* orthorhombic caesium lead bromide (space group Pnma), under uniaxial strain of +1.6% in the [010] direction, other dimensions fixed: r2SCAN meta-GGA lowest optical phonon at the zone centre (negative if imaginary) 18.59 cm⁻¹, mean electronic relative permittivity 3.594, long-wavelength refractive index (mean over directions) 1.896
* MgMnB2O5 (space group P-1): r2SCAN+U rms displacement along one axis at 298 K (Mg) 0.075 Å, rms displacement along one axis at 298 K (Mn) 0.082 Å, rms displacement along one axis at 298 K (B) 0.074 Å, rms displacement along one axis at 298 K (O) 0.087 Å